orthorhombic NbMn2B4 [#71] by r2SCAN meta-GGA → volume of the unit cell (Z = 2) 124.0 Å³
olivine-type cadmium orthogermanate by HSE06 hybrid DFT → volume of the unit cell (Z = 4) 386.7 Å³
orthorhombic MoGa2SbO8 [#65] by r2SCAN meta-GGA (remark: not the ground state) → unit cell volume 256.8 Å³, number of formula units Z 2
orthorhombic MgTe2 (magnesium ditelluride) [#58] by r2SCAN+rVV10 → cell volume (Z = 2) 180.2 Å³
Bi2O3 [P-421c] by r2SCAN meta-GGA → volume of the conventional unit cell 347.4 Å³, number of atoms in the cell 20
tetragonal Cs2PdBr4 (cesium tetrabromopalladate(II)) [#123] by r2SCAN+rVV10 → volume of the conventional unit cell 285.1 Å³, number of atoms in the cell 7
rhombohedral CaTl [#166] by DFT-LDA → volume of the unit cell (hexagonal axes) 158.8 Å³, number of atoms in the cell 6
tetragonal ZrSnO4 [#109] by HSE06 hybrid DFT → cell volume 298.2 Å³, number of formula units Z 4
orthorhombic InSb (indium antimonide) [#63] by PET-MAD-S 1.6 (machine-learned potential) → unit cell volume 684.5 Å³, number of atoms in the cell 24
monoclinic Tl3Ce2YSe6 [#12] by r2SCAN+rVV10 → unit cell volume 724.3 Å³, number of formula units Z 2
tetragonal ordered CaSrSi0.5Ge0.5 [#115] by HSE06 hybrid DFT → volume of the conventional unit cell (6 atoms) 204.9 Å³, volume per atom 34.14 Å³
monoclinic NiPdAl2 [#4] by r2SCAN meta-GGA → unit cell volume 106.1 Å³, number of atoms in the cell 8, volume per atom 13.26 Å³
trigonal BAl5N5Sb [#156] by r2SCAN+rVV10 → cell volume 149.4 Å³, number of formula units Z 1
rhombohedral KTl2BiI6 [#146] by r2SCAN+rVV10 → cell volume (hexagonal axes, 30 atoms) 1370 Å³
monoclinic Ti2SnS4 [#12] by r2SCAN meta-GGA → volume of the unit cell 296.0 Å³, number of formula units Z 2, volume per atom 21.14 Å³
monoclinic Zr2(PO2F2)2(PO3F)(PO4)F [#11] by r2SCAN+rVV10 → unit cell volume (Z = 2) 734.6 Å³